First-principles data

Q: What does optB88-vdW give for ZrW3S7Se (P3m1)?
A: The cell volume V (Z = 1) is 234.2 Å³.

Q: What does r2SCAN meta-GGA give for BaMnO2 (No. 46)?
A: The cell volume V is 273.4 Å³ and the number of atoms in the cell is 16.